Simulation summary

1. HgCd4SeTe4 (space group I-4): HSE computed bandgap energy 1.14 eV
2. Ni6MgPr12 (space group Im-3): linear response in r2SCAN total EPC strength 0.615
3. GaZn2Pt3 (space group P-3m1): r²SCAN density of states at the Fermi energy including spin-orbit interaction 0.43 per eV per atom
4. Li3Mg3In2 (space group R3m): r²SCAN ρλ along the worst axis 20.1 ×10⁻¹⁶ Ω m²
5. rhombohedral perovskite CuLaO3, [11-20] axis strained by +2.4%, remaining dimensions unchanged: GGA-PBEsol lowest zone-center optical phonon frequency (negative if imaginary) 50.04 cm-1
6. cadmium antimonide (space group Pbca): OFR2 formation energy -0.07 eV atom⁻¹ [measured: formation enthalpy = -15.1 kJ/mol (298 K)]
7. Sn3ZnCs2Se8 (space group P212121): revPBE (remark: it relaxed far from the starting structure) formation energy -0.68 eV atom⁻¹
8. ScLu15O24 (space group C2): r²SCAN stiffness coefficient c11 269 GPa, stiffness coefficient c12 121 GPa, stiffness coefficient c13 103 GPa, stiffness coefficient c22 249 GPa, stiffness coefficient c23 122 GPa, stiffness coefficient c33 270 GPa
9. MnRbCs2O4 (space group Imm2), (100) face, film 9.4 angstroms in thickness: HSE maximum site-projected spin moment 1.648 μ_B
10. silver hexafluorotantalate (space group P42/mcm): r²SCAN basal-plane hole effective mass 6.6 mₑ, effective mass of holes in the c direction 7.3 mₑ
11. Na2WO2F4 (space group Pbcn): r²SCAN wavenumber of the most intense infrared band 900 cm-1, integrated IR intensity (strongest peak) 432 km/mol, total infrared absorption intensity 2502 km/mol, frequency of the highest polar LO mode 990 cm-1
12. rocksalt radium oxide: r²SCAN shear modulus 32.3 GPa, E 83.5 GPa, Poisson ratio (ν) 0.29, mass per unit volume 8.54 g/cm3, bulk modulus (K) 67.5 GPa, A^U 0.05
13. Bi3Ti on amorphous HfO2: r2SCAN with HSE06 band edges (remark: a learned potential made the glass; doubtful) p-type barrier height 3.83 eV
14. Bi2Sc2Ba2S (space group I4/mmm): r2SCAN+rVV10 EFG Vzz (S) 1.01 ×10²¹ V/m², EFG asymmetry parameter η at the S site 0.00, absolute value of the nuclear quadrupole coupling constant of sulfur 1.70 MHz, highest nuclear quadrupole resonance frequency of sulfur 0.849 MHz
15. Cd2SSe (space group I-42d), (110) face, film 8.4 angstroms in thickness: r²SCAN surface EA 4.19 eV
16. C14H18Cl2N2O2Pd (space group P21/c): r2SCAN+rVV10 ΔE_hull 201 meV/atom, cohesion energy 4.65 eV atom⁻¹, mass per unit volume 1.86 g/cm3
17. Ti2LiNa3O6 (space group C2/m): r²SCAN EFG Vzz (Li) 0.038 ×10²¹ V/m², EFG asymmetry parameter η at the Li site 0.24, absolute value of the nuclear quadrupole coupling constant of lithium 0.036 MHz, highest nuclear quadrupole resonance frequency of lithium 0.018 MHz, EFG Vzz (Ti) 1.24 ×10²¹ V/m², EFG asymmetry parameter η at the Ti site 0.04
18. neptunium triiodide (space group Cmcm): r2SCAN+rVV10 ΔE_hull 0.0 meV/atom, cohesion energy 3.74 eV atom⁻¹, mass per unit volume 6.79 g/cm3, ΔEf with SOC -1.350 eV atom⁻¹ [measured: density = 6.82 g/cm³ (orthorhombic), formation enthalpy = -120 kcal/mol (298 K)]
19. a-Al20.2Si13.6Ti2.9O63.3: r²SCAN (remark: a learned potential made the glass) static relative permittivity 7.180
20. GaFe6La12 (space group Im-3): r²SCAN mass per unit volume 6.40 g/cm3
21. Mo11OsHf6O48 (space group Cm): r2SCAN+rVV10 shear modulus 23 GPa, E 56 GPa
22. Zn3Rh4La2 (space group Cmce): r²SCAN unscreened free-electron (Drude) plasma energy 2.34 eV, minimum unscreened plasma energy over polarizations 2.11 eV, lowest plasmon frequency 12.28 eV, absorptance averaged over the solar spectrum in the opaque limit 42 %, daylight transmittance of a 10 nm film 20 %, bandwidth of hyperbolic dispersion 0.00 eV
23. SiAsSe (space group Pnna), hole carriers: r2SCAN + spin-orbit coupling thermoelectric power at 600 K and a carrier density of 1e+18 cm⁻³ 729 μV K⁻¹, thermoelectric power at 600 K and a carrier density of 1e+19 cm⁻³ 531 μV K⁻¹, thermoelectric power at 600 K and a carrier density of 1e+20 cm⁻³ 333 μV K⁻¹, thermoelectric power at 600 K and a carrier density of 1e+21 cm⁻³ 141 μV K⁻¹
24. ScMnGa (space group Imma): r²SCAN average Sc Bader charge 1.42 e, average Mn Bader charge -0.37 e, average Ga Bader charge -1.05 e